Crystal & Space group & Functional & Result \\
\hline
V$_{5}$TiC$_{3}$ & R3, no. 146 & r²SCAN+SOC & unit cell volume (hexagonal axes) 299.8 Å³; number of formula units Z 3; volume per atom 11.10 Å³ \\
CuSbF$_{5}$ & C2/c, no. 15 & r²SCAN+U+rVV10 & unit-cell volume (28 atoms) 393.4 Å³; volume per atom 14.05 Å³ \\
CaTlSbBr6 & P312 & PET-OMAD-S (machine-learned potential) & cell volume V (Z = 1) 322.9 Å³ \\
Ge$_{2}$ZrSnO$_{6}$ & P4/mmm, no. 123 & WC & volume of the conventional unit cell 134.8 Å³; number of atoms in the cell 10 \\
FeMnAc$_{2}$O$_{6}$ & Cmmm, no. 65 & r²SCAN+U & volume of the conventional unit cell (20 atoms) 251.8 Å³ \\
Pb$_{4}$SnSe$_{5}$ & R$\bar{3}$m, no. 166 & r2SCAN meta-GGA & unit-cell volume (hexagonal axes) 871.4 Å³; number of formula units Z 3 \\
PtLi$_{8}$O$_{6}$ & R$\bar{3}$, no. 148 & r2SCAN meta-GGA & cell volume (hexagonal axes) 376.6 Å³; number of formula units Z 3 \\
Mg4In4Ga & Cm & PET-OMAD-S (machine-learned potential) & conventional cell volume (Z = 2) 400.8 Å³ \\